First-principles data

With MACE-MPA-0 (machine-learned potential), we obtain for hexagonal Ti$_{3}$Si$_{5}$ in #189 a volume of the conventional unit cell (8 atoms) of 117.7 Å³ and a volume per atom of 14.72 Å³.